DFT results

Calculations on W2B3 (Imm2) with r²SCAN yield a density of states at the Fermi energy of 0.25 per eV per atom.

Calculations on p-type conduction in CH3CsN2O (P212121) with HSE06+SOC (remark: The holes are so heavy that they may hop rather than move in bands, which the calculation assumes) yield a peak relaxation-time-normalized power factor at 300 K of 5.2 ×10¹⁰ W/(m K² s), a peak relaxation-time-normalized power factor at 600 K of 5.7 ×10¹⁰ W/(m K² s) and a peak relaxation-time-normalized power factor at 900 K of 4.7 ×10¹⁰ W/(m K² s).

Calculations on Y3Sb5O12 (I-43m) with r²SCAN yield a Vzz at the Y nucleus of -12.1 ×10²¹ V/m² and a (Vxx − Vyy)/Vzz at the Y site of 0.00.

With r²SCAN, we obtain for CaCo2SiB (I4mm) an imaginary part of the interband dielectric function at 0.5 eV of 21, an imaginary part of the interband dielectric function at 0.75 eV of 17, an imaginary part of the interband dielectric function at 1 eV of 21, an imaginary part of the interband dielectric function at 1.25 eV of 21, an imaginary part of the interband dielectric function at 1.5 eV of 19 and an imaginary part of the interband dielectric function at 2 eV of 12.

Calculations on Ba2Zr7O16 (R-3) with r²SCAN yield a vibrational Helmholtz free energy at 50 K of 63 meV/atom, a vibrational Helmholtz free energy at 100 K of 62 meV/atom, a vibrational Helmholtz free energy at 200 K of 54 meV/atom, a vibrational Helmholtz free energy at 298 K of 37 meV/atom, a vibrational Helmholtz free energy at 600 K of -49 meV/atom and a vibrational Helmholtz free energy at 1000 K of -220 meV/atom.

With r2SCAN+rVV10, we obtain for a neutral S vacancy in Ba4LaS5 (I4/m) (S-rich) a ΔEf of 5.37 eV.

With HSE, we obtain for ordered In0.5Ga0.5AlO3 (C2/c) a computed lowest direct bandgap of 3.54 eV.

With r2SCAN with HSE06 band edges, we obtain for Ta vacancy in Ta2RuPtSn2 (I-42d) an emission FWHM at 300 K for hole capture in charge state -2 of 0.18 eV.

With r2SCAN+U+rVV10, we obtain for CsBiCrCl6 (C2) a m*_DOS (electrons) of 3.8 m_e, an effective DOS Nc (T = 300 K) of 1.9e+20 cm⁻³, an E(next same-spin CB) − E(lowest CB) of 0.91 eV, a separation between Ec↑ and Ec↓ of 0.94 eV, an effective mass of holes of 27 m_e and a hole density-of-states effective mass of 9.9 m_e.

With r2SCAN+rVV10 with HSE06 band edges, we obtain for MgGeAs2(110) on CdSnP2(110) (remark: not checked against measurements) a valence-band offset (film minus the substrate) of 0.03 eV and a conduction-band offset (film minus the substrate) of 0.34 eV.

Calculations on TaHfW4Mo2 (P-4m2) with r2SCAN+D3(BJ) yield a cell volume per atom of 16.3 Å^3/atom.

When YAlO3 (perovskite, Pnma) is measured, the density is 5.37 g/cm³ (single crystal). Calculations on hexagonal YAlO3 (P63/mmc) with r²SCAN yield a D_calc of 4.63 g cm⁻³, an energy above the convex hull of competing phases of 113 meV/atom and an E_coh of 6.77 eV per atom.

Calculations on Al3SbTe3 (Pmm2) (temperature: 300) with r2SCAN+rVV10 yield a c-axis lattice thermal conductivity at 300 K from the Boltzmann transport equation with r2SCAN of 4.70 W m⁻¹ K⁻¹.

Calculations on ordered Sn0.75Ge0.25O2 (C222) with GGA-PBEsol yield a K0 of 158 GPa.

Calculations on NH4ScAs2O7 (P21/c) with r2SCAN shifted to the HSE06 gap yield a refractive index for 589 nm light polarised at an angle of 12° to the a-axis of 1.67, a refractive index at 589 nm for light polarized along b of 1.68 and a refractive index n for 589 nm light polarised at 30° to the c axis of 1.70.

Calculations on Ca6Co2Sn7 (C2/m) with r²SCAN yield a Co 3d orbital occupancy per atom of 7.9, an EF-referenced center of mass of the occupied Co 3d partial DOS of -2.06 eV, a Sn 5s orbital occupancy per atom of 1.6, an EF-referenced center of mass of the occupied Sn 5s partial DOS of -7.28 eV, a Sn 5p orbital occupancy per atom of 3.5 and an EF-referenced center of mass of the occupied Sn 5p partial DOS of -2.15 eV.